| Compound | Symmetry | Case | Theory | Rise of the phonon-limited resistivity with temperature at 300 K in r2SCAN, with any correction for spin-orbit coupling [% per K] |
|---|---|---|---|---|
| orthorhombic ordered Hf₀.₅Ti₀.₅Ge₂ | #22 | spin-orbit: if heavy | Ziman's formula (on r2SCAN's electron-phonon coupling, with PBEsol's spin-orbit correction) | 0.366 |